DFT results

Zr2Ni2InBi (I-42d) by DFT-r2SCAN -> field gradient Vzz (Zr) -3.23 ×10²¹ V/m², field gradient's asymmetry (Zr) 0.94, quadrupole coupling size (Zr) 13.7 MHz, highest NQR line (Zr) 3.67 MHz, field gradient Vzz (Ni) -3.30 ×10²¹ V/m², field gradient's asymmetry (Ni) 0.93
PtCrSbO₆ (P4₂nm, #102), for T = 600 K by r2SCAN+U -> frequency below which heat is carried (50%) 92 cm-1, frequency below which heat is carried (90%) 174 cm-1
WPd5Ag2 (I4/mmm) by DFT-r2SCAN -> resistivity times mean free path along worst axis 19.6 ×10⁻¹⁶ Ω m²
BaAg₂Ga₆ (Immm, #71) by DFT-r2SCAN -> resistivity times mean free path along worst axis 23.4 ×10⁻¹⁶ Ω m²
full-Heusler Ni₂MnSn by DFT-r2SCAN -> density 8.86 g/cm³, energy above competing phases 11 meV/atom, cohesive energy 4.19 eV/atom, states at Fermi level 0.50 per eV per atom
Mg5FeO6 (C2/m) by r2SCAN+U -> electron mass (along b) 6.6 m_e, electron mass (at 2° from a) 23 m_e
PdPb₂Bi₂ (P4/nmm, #129) by DFT-PBEsol -> logarithmic mean energy of the phonons that couple 5.5 meV, London penetration depth without defects 43 nm, coherence length without defects 170 nm, spread of the superconducting gap over the Fermi surface 28 %, product of λ and the phonons' mean square energy 44 meV²
TiSHCl (R3m, #160) by rVV10 -> lowest optical phonon at the zone centre (negative if imaginary) 181.3 cm⁻¹
Mg₅Ga₄Bi (P4/mmm, #123) by DFT-r2SCAN -> wavelength (dip in reflectance) 500 nm, reflectance (dip in reflectance) 47 %
Y₄Ga₃Al (Pmm2, #25) by DFT-r2SCAN -> formation energy -0.69 eV per atom
La₂Cu₃Ga₂ (C2/m, #12) by DFT-r2SCAN -> field gradient Vzz (La) -3.72 ×10²¹ V/m², field gradient's asymmetry (La) 0.83, quadrupole coupling size (La) 18.5 MHz, highest NQR line (La) 3.68 MHz, field gradient Vzz (Ga) 3.59 ×10²¹ V/m², field gradient's asymmetry (Ga) 0.21
MgHgZnS₃ (P3m1, #156), substitutional antimony impurity at the mercury site (site 2 of 2), 1/6 substitution by DFT-r2SCAN (remark: doubtful: the moment doesn't fit the electron count, so bands are partly filled on this k-mesh) -> net spin moment of the cell 0.778 μB, largest spin moment on one atom 0.085 μB
Y2HfO5 (Pnma), at 600 K by DFT-r2SCAN -> cubic forces at classical thermal displacements percent of harmonic 20, four phonon percent of heat carrying phonons scattering 6, tunnelling percent of conductivity 22
Zr₉O₂N₄ (P-3c1, #165) by DFT-r2SCAN -> root mean square Fermi speed 0.34 ×10⁶ m/s, coupling weighted logarithmic mean phonon energy 26 meV, coupling weighted root mean square phonon energy 33 meV, lambda times mean square phonon energy 470 meV², phonon energy below which half of lambda lies 23 meV, highest phonon energy 70 meV
Au4Cu4Ge (I4/mmm), Ga substituting for Au, 1 in 12 by optB88-vdW (remark: doubtful: it includes the strain energy of another functional's geometry) -> substitution energy -0.21 eV
Au₂ZnGa₂ (P-3m1, #164) by DFT-r2SCAN -> wavelength (dip in reflectance) 730 nm, reflectance (dip in reflectance) 60 %
Tl₈Cd₃Zn₉Te₁₆ (P2, #3) by DFT-r2SCAN -> density 6.60 g/cm³, energy above competing phases 63 meV/atom, cohesive energy 2.37 eV/atom
BaNiGe₃ (I4mm, #107) by DFT-r2SCAN -> field gradient Vzz (Ba) 2.09 ×10²¹ V/m², field gradient's asymmetry (Ba) 0.00, quadrupole coupling size (Ba) 11.9 MHz, highest NQR line (Ba) 5.95 MHz, field gradient Vzz (Ni) -2.00 ×10²¹ V/m², field gradient's asymmetry (Ni) 0.00
Ba₂CrO₃F(100) surface (P4/nmm, #129), 7.9 Å thick film by DFT-HSE06 -> surface energy 0.80 J/m²
IrSbS (Pca2₁, #29) by DFT-r2SCAN (remark: signs depend on the cell's orientation) -> electrons' part of the Pockels coefficient (r23) 0.49 pm/V, electrons' part of the Pockels coefficient (r42) 0.48 pm/V, electrons' part of the Pockels coefficient (r51) 0.11 pm/V, electrons' part of the Pockels coefficient (r13) 0.11 pm/V, electrons' part of the Pockels coefficient (r33) 0.01 pm/V
Nb₂WSe₂S₄ (Cm, #8) by DFT-HSE06 -> sizes of the largest moments within atomic spheres (Nb) 0.48 μB
ZrTaS₄ (C2/m, #12) by r2SCAN+rVV10 -> reflectance (450 nm) 34 %, reflectance (550 nm) 37 %, reflectance (633 nm) 33 %, reflectance (650 nm) 33 %
LiRh₂Mg (Fm-3m, #225) by optB86b-vdW -> density of states within about 0.2 eV of the Fermi level 1.093 states/eV per atom, mean Fermi velocity 3.689 10⁵ m/s, shear modulus (Hill average) 31.45 GPa, Young's modulus (Hill average) 86.32 GPa, elastic constant C11 127.8 GPa, elastic constant C12 105.3 GPa
MgHg₆Te₇ (R3m, #160) by BEEF-vdW -> theoretical band gap 0.00 eV
La₂GeI₂ (P-3m1, #164), conduction electrons by HSE06+SOC -> highest power factor over relaxation time (300 K) 14 ×10¹⁰ W/(m K² s), highest power factor over relaxation time (600 K) 35 ×10¹⁰ W/(m K² s), highest power factor over relaxation time (900 K) 54 ×10¹⁰ W/(m K² s)
TmAgP₂Se₆ (P-31c, #163) by r2SCAN+rVV10 -> bulk modulus 27 GPa
AgGeS₂ (Pmn2₁, #31) by DFT-r2SCAN (remark: has imaginary modes) -> most imaginary phonon frequency -148 cm-1, highest phonon frequency 386 cm-1
C₂₀H₁₆Br₄InS₈Se₈ (P-1, #2) by r2SCAN+D3(BJ) -> longest distance from In to its first shell of neighbours 2.534 Å
Zr₂Ag (P4/nmm, #129) by DFT-r2SCAN -> interband ε2 (3 eV) 16, interband ε2 (5 eV) 7.5
Ca₂SiB₂O₇ (P-42₁m, #113), substitutional beryllium impurity at the boron site, Δμ at the growth limit of lowest defect ΔH_f by r2SCAN with HSE06 band edges (remark: further charges may be stable) -> formation energy with Fermi level in mid gap -0.59 eV
tetragonal ZrOS (P4/nmm) by DFT-HSE06 -> theoretical least direct gap 1.66 eV, theoretical band gap with spin-orbit coupling 1.61 eV
Tl₂PdF₈ (C2/m, #12) by DFT-r2SCAN -> formation energy -1.81 eV per atom